formula	space group	system	functional	electronic specific heat coefficient [mJ/(mol K²)]
TiMoSSe3	P3m1	-	PBEsol+DMFT	2.934
Ti2Mo2C3	C2/m	-	PBEsol+DMFT	6.524
Co6Ga5Ge(010) slab	Cmmm	t_film = 6.0 Å	PBEsol+DMFT	41.66
LuCo2Ge2	I4/mmm	(100) surface, 5.8 Å film	PBEsol+DMFT	12.925
Hf4MnCu	P4/mmm	-	PBEsol+DMFT	32.502
Ru2CuAl3(101) slab	P4/mmm	t_film = 11.4 Å	PBEsol+DMFT	7.374
Co3Au3Sn2	Pm	[010] axis strained uniaxially by +2%	PBEsol+DMFT	43.752
NbPd2Zn3	P4mm	-	PBEsol+DMFT	8.022